Ti4Rh5Al (P4/mmm); r²SCAN; Ti 3d electron count per atom (filled states): 2.7; occupied Ti 3d band center relative to the Fermi level: -2.65 eV; Rh 4d electron count per atom (filled states): 8.3; occupied Rh 4d band center relative to the Fermi level: -3.46 eV; Al 3p electron count per atom (filled states): 2.2; occupied Al 3p band center relative to the Fermi level: -4.32 eV
CaFeAl4 (Pmma); r²SCAN; Fe 3d electron count per atom (filled states): 7.1; occupied Fe 3d band center relative to the Fermi level: -2.03 eV; Al 3p electron count per atom (filled states): 2.4; occupied Al 3p band center relative to the Fermi level: -3.16 eV
Y5Tc2O12 (C2/m); r²SCAN; Y 4d electron count per atom (filled states): 1.2; mean energy of the filled yttrium 4d states measured from the valence band edge: -3.59 eV; Tc 4d electron count per atom (filled states): 4.7; mean energy of the filled technetium 4d states measured from the valence band edge: -4.33 eV; O 2p electron count per atom (filled states): 4.9; mean energy of the filled oxygen 2p states measured from the valence band edge: -3.43 eV
Ti3Zn2Al (P4/mmm); r²SCAN; Ti 3d electron count per atom (filled states): 3.1; occupied Ti 3d band center relative to the Fermi level: -1.53 eV; Zn 3d electron count per atom (filled states): 9.9; occupied Zn 3d band center relative to the Fermi level: -7.26 eV; Al 3p electron count per atom (filled states): 2.5; occupied Al 3p band center relative to the Fermi level: -3.15 eV
Cu7Te4 (P-3m1); r²SCAN; Cu 3d electron count per atom (filled states): 9.8; occupied Cu 3d band center relative to the Fermi level: -2.87 eV; Te 5s electron count per atom (filled states): 1.8; occupied Te 5s band center relative to the Fermi level: -11.80 eV; Te 5p electron count per atom (filled states): 4.6; occupied Te 5p band center relative to the Fermi level: -3.55 eV
Mg5AgAu3 (P63/mcm); r²SCAN; Ag 4d electron count per atom (filled states): 9.9; occupied Ag 4d band center relative to the Fermi level: -5.17 eV; Au 5d electron count per atom (filled states): 9.8; occupied Au 5d band center relative to the Fermi level: -5.02 eV
Cu4GaGe (Cmcm); r²SCAN; Cu 3d electron count per atom (filled states): 9.7; occupied Cu 3d band center relative to the Fermi level: -3.49 eV; Ga 4s electron count per atom (filled states): 1.4; occupied Ga 4s band center relative to the Fermi level: -6.36 eV; Ga 4p electron count per atom (filled states): 2.3; occupied Ga 4p band center relative to the Fermi level: -3.49 eV
Sr2ZnIn8 (P4/mmm); r²SCAN; Zn 3d electron count per atom (filled states): 9.9; occupied Zn 3d band center relative to the Fermi level: -7.75 eV; In 5s electron count per atom (filled states): 1.3; occupied In 5s band center relative to the Fermi level: -5.07 eV; In 5p electron count per atom (filled states): 2.1; occupied In 5p band center relative to the Fermi level: -2.65 eV